Calculated properties

r2SCAN run on tetragonal GaAg4Sc5 [P4/mmm] finished: 3d-projected electron count per Sc site in the occupied bands = 1.9, normalized first moment of the occupied Sc 3d projected density of states about EF = -1.80 eV, 4d-projected electron count per Ag site in the occupied bands = 9.7, normalized first moment of the occupied Ag 4d projected density of states about EF = -5.37 eV, 4s-projected electron count per Ga site in the occupied bands = 1.3, normalized first moment of the occupied Ga 4s projected density of states about EF = -6.56 eV
r2SCAN run on DyCr4Al8 [I4/mmm] finished: B0 = 98 GPa
r²SCAN+rVV10 with HSE06 band edges run on defect chalcopyrite CdAl2Te4 [I-4], N on Te's site, in the growth that favours it most (remark: further charges may be stable) finished: formation energy for EF in the middle of the band gap = 2.57 eV
HSE06 run on monoclinic SrBaCs2Br6 [P21/c] finished: calculated band gap Eg = 5.87 eV